DFT results

Ca4Mg in I4/m by MEAM (force field) -> unit cell volume 381.3 Å³, number of atoms in the cell 10, volume per atom 38.13 Å³
Cu6Ni2Al3GeS12 in I-4 by r2SCAN -> unit cell volume (48 atoms) 866.9 Å³
SrAuGaSe3 in C2/m by r2SCAN -> unit cell volume 632.6 Å³, number of formula units Z 4, volume per atom 26.36 Å³
YRuBeB in Pna2_1 by r2SCAN -> conventional cell volume (Z = 4) 213.6 Å³, volume per atom 13.35 Å³
Cu2HgSnS2Te2 in Fmm2 by MACE-MPA-0 (machine-learned potential) -> unit-cell volume 846.0 Å³, number of atoms in the cell 32, volume per atom 26.44 Å³
ordered BiSbS1.5Te1.5 in Cm by PBE+D3(BJ) -> cell volume V (20 atoms) 572.9 Å³
K2TlRhF6 in Fm-3m by r2SCAN -> conventional cell volume 736.8 Å³, number of formula units Z 4
ordered BaMo0.5W0.5O3 in Fm-3m by MS-PBEl -> conventional cell volume (40 atoms) 547.8 Å³